Calculated properties

compound  symmetry  functional  remark  result
IrPdGe  P4/nmm  GGA-PBEsol  -  unit cell volume (Z = 2) 92.43 Å³
tetragonal Cs5Ag2Cl4  P4/mmm  vdW-DF3-opt2  -  unit cell volume (Z = 1) 364.4 Å³; volume per atom 33.13 Å³
diaspore (HAlO2)  Pnma  GGA-PBEsol  -  unit cell volume (16 atoms) 116.9 Å³; volume per atom 7.305 Å³
Ga2AlBSb4  R3m  DFT-LDA  -  unit cell volume (hexagonal axes, Z = 3) 607.5 Å³
orthorhombic Ga2AlN3  Cmc2_1  HSE  -  unit cell volume 264.7 Å³; number of formula units Z 4
tetragonal Rb2AgNbO4  I-4  r2SCAN+D3(BJ)-ATM  -  unit cell volume (Z = 2) 306.7 Å³
CrPt4Zn  P4/mmm  HSE  not the ground state; doubtful  unit cell volume 88.08 Å³; number of atoms in the cell 6
monoclinic SrCaIrGaO6  Cm  r²SCAN  -  unit cell volume (Z = 2) 234.3 Å³
orthorhombic CsCdI2Br  Pmm2  PBE+SOC  -  unit cell volume (5 atoms) 202.4 Å³
trigonal ZrPd3Zn2  P-3m1  r²SCAN  -  unit cell volume 186.5 Å³; number of formula units Z 2
Ta3Mo18Tc4S47  P3  r2SCAN+rVV10  -  unit cell volume (72 atoms) 1295 Å³
cubic Si7C  P-43m  GGA-PBEsol  -  unit cell volume 137.5 Å³; number of formula units Z 1
cubic NiGe  F-43m  PET-OMat-S (machine-learned potential)  -  unit cell volume 150.2 Å³; number of atoms in the cell 8; volume per atom 18.78 Å³
tetragonal Zr4CAs4  I4/mmm  GGA-PBEsol  -  unit cell volume (18 atoms) 462.1 Å³
rock-salt CdTe  Fm-3m  DFT-LDA  -  unit cell volume (Z = 4) 210.1 Å³; volume per atom 26.27 Å³
monoclinic InAlTeS2  Cm  r2SCAN+D3(BJ)  -  unit cell volume 508.9 Å³; number of formula units Z 4; volume per atom 25.44 Å³